DFT results

[PBE] Cd5Se2Te3 in R3m: cell volume (hexagonal axes) = 1008 Å³, number of formula units Z = 3, volume per atom = 33.62 Å³
[r2SCAN+rVV10] rhombohedral Pd3Sn2Se2 in R-3m: unit-cell volume (hexagonal axes, Z = 3) = 419.4 Å³
[r2SCAN] monoclinic Ag2CdThTe4 in P2/m: unit cell volume (8 atoms) = 236.6 Å³
[LDA] cubic MgLaAuGa in F-43m: conventional cell volume (16 atoms) = 342.5 Å³
[PBE] trigonal tristrontium diarsenide (Sr3As2) in P-3m1: cell volume V (5 atoms) = 170.6 Å³, volume per atom = 34.12 Å³
[r2SCAN] rhombohedral Sc4NiZnGa2 in R-3m: cell volume (hexagonal axes, Z = 3) = 427.9 Å³
[r2SCAN] LaRhI in P-3m1: unit cell volume = 196.1 Å³, number of formula units Z = 2, volume per atom = 32.68 Å³
[PBE] orthorhombic SiZr3O8 in Pmm2: cell volume V = 134.5 Å³, number of formula units Z = 1